Calculated properties

Pt3Ga5Si [C2/c]
functional: r2SCAN meta-GGA
E_hull: 1 meV atom⁻¹
cohesive energy per atom: 4.60 eV per atom
N(E_F): 0.37 per eV per atom
Sommerfeld constant without mass enhancement: 7.83 mJ/(mol K²)
mass density: 10.37 g cm⁻³
E_form (SOC): -0.600 eV per atom

Mo3Cr3Ga2 [R32]
functional: r2SCAN meta-GGA
E_hull: 130 meV atom⁻¹
cohesive energy per atom: 4.13 eV per atom
N(E_F): 0.54 per eV per atom
Sommerfeld constant without mass enhancement: 10.08 mJ/(mol K²)
mass density: 8.75 g cm⁻³

BaZn2Sn2O7 [I4/mmm]
functional: r2SCAN meta-GGA
isochoric heat capacity C_V at T = 50 K: 46 J/(mol K)
isochoric heat capacity C_V at T = 100 K: 119 J/(mol K)
isochoric heat capacity C_V at T = 200 K: 204 J/(mol K)
isochoric heat capacity C_V at T = 298 K: 244 J/(mol K)
isochoric heat capacity C_V at T = 600 K: 282 J/(mol K)
isochoric heat capacity C_V at T = 1000 K: 293 J/(mol K)

La8Au2C [C2/m]
functional: r2SCAN meta-GGA
E_hull: 42 meV atom⁻¹
cohesive energy per atom: 4.54 eV per atom
N(E_F): 0.89 per eV per atom
Sommerfeld constant without mass enhancement: 23.0 mJ/(mol K²)
mass density: 7.10 g cm⁻³
E_form (SOC): -0.375 eV per atom

Cu3SiSeS3 [Cm]
functional: r2SCAN meta-GGA
E_hull: 4 meV atom⁻¹
cohesive energy per atom: 3.96 eV per atom
N(E_F): 0.78 per eV per atom
Sommerfeld constant without mass enhancement: 14.72 mJ/(mol K²)
mass density: 4.51 g cm⁻³

Ta2VMo [Fm-3m]
functional: r2SCAN meta-GGA
E_hull: 58 meV atom⁻¹
cohesive energy per atom: 6.66 eV per atom
N(E_F): 0.78 per eV per atom
Sommerfeld constant without mass enhancement: 7.36 mJ/(mol K²)
mass density: 12.81 g cm⁻³
E_form (SOC): -0.120 eV per atom

ZrNbRe2 [P4/mmm], +3.38% shear strain between [100] and [001]
functional: PBEsol+DMFT
electronic specific heat coefficient: 5.548 mJ/(mol K²)

Lu5Rh3 [P63/mcm]
functional: r2SCAN meta-GGA
E_hull: 26 meV atom⁻¹
cohesive energy per atom: 5.54 eV per atom
N(E_F): 0.60 per eV per atom
Sommerfeld constant without mass enhancement: 11.28 mJ/(mol K²)
mass density: 11.43 g cm⁻³

KBaPS4 [Pnma]
functional: r²SCAN+rVV10
vibrational contribution to the entropy at 50 K: 37.1 J/(mol K)
vibrational contribution to the entropy at 100 K: 93.1 J/(mol K)
vibrational contribution to the entropy at 200 K: 177.1 J/(mol K)
vibrational contribution to the entropy at 298 K: 235.9 J/(mol K)
vibrational contribution to the entropy at 600 K: 350.0 J/(mol K)
vibrational contribution to the entropy at 1000 K: 436.8 J/(mol K)

Nb2WS6 [C2/m]
functional: PBEsol+DMFT
electronic specific heat coefficient: 6.381 mJ/(mol K²)

Ba2PdBi5 [I4mm]
functional: r²SCAN+rVV10
E_hull: 112 meV atom⁻¹
cohesive energy per atom: 3.28 eV per atom
N(E_F): 0.40 per eV per atom
Sommerfeld constant without mass enhancement: 7.44 mJ/(mol K²)
mass density: 8.68 g cm⁻³
E_form (SOC): -0.590 eV per atom

W2V2S5Te3 [Pm], -2.25% biaxial strain in the (100) plane
functional: PBEsol+DMFT
electronic specific heat coefficient: 20.71 mJ/(mol K²)

U2SbN2 [I4/mmm]
functional: r2SCAN meta-GGA
E_hull: 0.0 meV atom⁻¹
cohesive energy per atom: 6.10 eV per atom
N(E_F): 0.47 per eV per atom
Sommerfeld constant without mass enhancement: 5.50 mJ/(mol K²)
mass density: 11.04 g cm⁻³
E_form (SOC): -1.544 eV per atom
expt.: density = 11.116 g/cm³ ((Na0.25Bi0.75)2O2Cl type, X-ray density)

TiZr3Ga2 [Fmm2]
functional: PBEsol+DMFT
electronic specific heat coefficient: 14.454 mJ/(mol K²)

LaFeSi3 [I4mm], -1.5% uniaxial strain along [110]
functional: PBEsol+DMFT
electronic specific heat coefficient: 5.865 mJ/(mol K²)

Rh3CuZn2 [Cmmm]
functional: r2SCAN meta-GGA
E_hull: 62 meV atom⁻¹
cohesive energy per atom: 4.09 eV per atom
N(E_F): 1.03 per eV per atom
Sommerfeld constant without mass enhancement: 14.64 mJ/(mol K²)
mass density: 10.61 g cm⁻³